Simulation summary

At the DFT (r2SCAN) level, Ga2Co2Sr (Fddd) shows an intraband plasma frequency of 0.93 eV, a Fermi velocity v_F (rms) of 1.64 ×10⁵ m/s, a ρλ of 106 ×10⁻¹⁶ Ω m², a smallest principal plasma frequency of 0.71 eV, a plasma frequency along the direction where it is highest of 1.19 eV and a figure of merit ρλ along the optimal transport axis of 66.1 ×10⁻¹⁶ Ω m².
According to r2SCAN+rVV10, NiBa (P63/mmc) has an intraband plasma frequency of 2.19 eV, a Fermi velocity v_F (rms) of 2.97 ×10⁵ m/s, a ρλ of 34.5 ×10⁻¹⁶ Ω m², a smallest principal plasma frequency of 1.73 eV, a plasma frequency along the direction where it is highest of 2.39 eV and a figure of merit ρλ along the optimal transport axis of 28.1 ×10⁻¹⁶ Ω m².
At the r2SCAN+rVV10 level, Bi4Pt3PdSr2 (P-4m2) shows an intraband plasma frequency of 3.76 eV, a Fermi velocity v_F (rms) of 5.13 ×10⁵ m/s, a ρλ of 20.5 ×10⁻¹⁶ Ω m², a smallest principal plasma frequency of 2.42 eV, a plasma frequency along the direction where it is highest of 4.27 eV and a figure of merit ρλ along the optimal transport axis of 16.0 ×10⁻¹⁶ Ω m².
According to DFT (r2SCAN), Ni15Mg2La2 (R-3m) has an intraband plasma frequency of 2.79 eV, a Fermi velocity v_F (rms) of 2.28 ×10⁵ m/s, a ρλ of 18.4 ×10⁻¹⁶ Ω m², a smallest principal plasma frequency of 2.77 eV, a plasma frequency along the direction where it is highest of 2.80 eV and a figure of merit ρλ along the optimal transport axis of 17.7 ×10⁻¹⁶ Ω m².
According to DFT (r2SCAN), Ni7Gd3B2 (P63/mmc) has an intraband plasma frequency of 2.34 eV, a Fermi velocity v_F (rms) of 2.64 ×10⁵ m/s, a ρλ of 25.1 ×10⁻¹⁶ Ω m², a smallest principal plasma frequency of 2.28 eV, a plasma frequency along the direction where it is highest of 2.46 eV and a figure of merit ρλ along the optimal transport axis of 24.6 ×10⁻¹⁶ Ω m².
According to DFT (r2SCAN), In3Ni12Mn (P4/mmm) has an intraband plasma frequency of 4.07 eV, a Fermi velocity v_F (rms) of 3.56 ×10⁵ m/s, a ρλ of 12.5 ×10⁻¹⁶ Ω m², a smallest principal plasma frequency of 3.61 eV, a plasma frequency along the direction where it is highest of 4.28 eV and a figure of merit ρλ along the optimal transport axis of 11.1 ×10⁻¹⁶ Ω m².
According to DFT (r2SCAN), YAg2Ga (P63/mmc) has an intraband plasma frequency of 4.78 eV, a Fermi velocity v_F (rms) of 5.71 ×10⁵ m/s, a ρλ of 13.5 ×10⁻¹⁶ Ω m², a smallest principal plasma frequency of 3.68 eV, a plasma frequency along the direction where it is highest of 5.24 eV and a figure of merit ρλ along the optimal transport axis of 12.1 ×10⁻¹⁶ Ω m².
At the DFT (r2SCAN) level, PdHf4N2 (Cmcm) shows an intraband plasma frequency of 3.32 eV, a Fermi velocity v_F (rms) of 3.74 ×10⁵ m/s, a ρλ of 17.7 ×10⁻¹⁶ Ω m², a smallest principal plasma frequency of 2.06 eV, a plasma frequency along the direction where it is highest of 4.29 eV and a figure of merit ρλ along the optimal transport axis of 11.0 ×10⁻¹⁶ Ω m².
According to DFT (r2SCAN), MgCu2P2 (P-3m1) has an intraband plasma frequency of 5.52 eV, a Fermi velocity v_F (rms) of 6.34 ×10⁵ m/s, a ρλ of 10.4 ×10⁻¹⁶ Ω m², a smallest principal plasma frequency of 3.85 eV, a plasma frequency along the direction where it is highest of 6.19 eV and a figure of merit ρλ along the optimal transport axis of 8.40 ×10⁻¹⁶ Ω m².
At the DFT (r2SCAN) level, Mo3Rh2N (P4132) shows an intraband plasma frequency of 2.10 eV, a Fermi velocity v_F (rms) of 1.56 ×10⁵ m/s and a ρλ of 18.9 ×10⁻¹⁶ Ω m².
According to DFT (r2SCAN), Sr2Cu3Al6 (P-62m) has an intraband plasma frequency of 3.84 eV, a Fermi velocity v_F (rms) of 5.69 ×10⁵ m/s, a ρλ of 20.5 ×10⁻¹⁶ Ω m², a smallest principal plasma frequency of 3.03 eV, a plasma frequency along the direction where it is highest of 5.08 eV and a figure of merit ρλ along the optimal transport axis of 11.6 ×10⁻¹⁶ Ω m².
According to DFT (r2SCAN), PdUGe (Pnma) has an intraband plasma frequency of 1.22 eV, a Fermi velocity v_F (rms) of 1.41 ×10⁵ m/s, a ρλ of 51.1 ×10⁻¹⁶ Ω m², a smallest principal plasma frequency of 0.96 eV, a plasma frequency along the direction where it is highest of 1.56 eV and a figure of merit ρλ along the optimal transport axis of 32.4 ×10⁻¹⁶ Ω m².